Simulation summary

LDA predicts that cubic Rb2GeF6 (Fm-3m, No. 225) has a ΔEf of -3.06 eV/atom. r2SCAN gives BiTaO4 (P2_1, No. 4) a ΔEf of -2.33 eV/atom. r2SCAN+rVV10 gives KI (Cmcm, No. 63) a ΔEf of -1.66 eV/atom. In experiments on KI (Fm-3m), the formation enthalpy is -1.699 eV/atom (298 K). r2SCAN+U gives Li3Co2O5 (P-1) a ΔEf of -1.68 eV/atom. LDA predicts that Ni2Ga3 (P-3m1, No. 164) (remark: doubtful: it includes the strain energy of another functional's geometry) has a ΔEf of -0.48 eV/atom. r2SCAN gives K3CuO (Pm-3m) a ΔEf of -0.46 eV/atom. r2SCAN gives BaVCoAs2 (P4/nmm) a ΔEf of -0.76 eV/atom. LDA gives Li2CP2 (I4/mmm, No. 139) a ΔEf of 0.06 eV/atom. r2SCAN+rVV10 predicts that KAuCl3 (I4/m, No. 87) has a ΔEf of -1.21 eV/atom. SevenNet-l3i5 (machine-learned potential) gives Mo2CAl (P-6m2, No. 187) a ΔEf of -0.13 eV/atom. PET-OMAD-S (machine-learned potential) gives Cs2HgGeCl6 (Amm2, No. 38) a ΔEf of -1.32 eV/atom. PBE predicts that In2IBr (P4/mmm) has a ΔEf of -0.56 eV/atom. r2SCAN+rVV10 gives BaCuBi3 (Pm-3m) a ΔEf of -0.26 eV/atom. r2SCAN gives Cs2BiBS4 (C2/m, No. 12) a ΔEf of -0.95 eV/atom. PBE predicts that hexagonal WC (P-6m2) has a ΔEf of -0.15 eV/atom. Experiment gives it a formation enthalpy of -40.166 kJ/mol (298 K). PBE predicts that CsLi4Cl5 (Cmmm, No. 65) has a ΔEf of -1.88 eV/atom. r2SCAN gives Ni3Ga2Ge (P6/mmm) a ΔEf of -0.32 eV/atom. r2SCAN+rVV10 predicts that CsCrP (P2_1/m, No. 11) has a ΔEf of -0.40 eV/atom. r2SCAN predicts that PaAu2In (Fm-3m) has a ΔEf of -0.48 eV/atom. r2SCAN gives Li4Pd3O8 (P4_332, No. 212) (treated as non-magnetic) a ΔEf of -1.20 eV/atom. r2SCAN gives ThGeTe (Pnma) a ΔEf of -1.10 eV/atom. r2SCAN predicts that La2Pt (Pnma, No. 62) (treated as non-magnetic) has a ΔEf of -0.82 eV/atom. r2SCAN predicts that LiP2 (C2/m, No. 12) has a ΔEf of -0.41 eV/atom. r2SCAN gives Be2TiO4 (Fdd2, No. 43) a ΔEf of -3.02 eV/atom.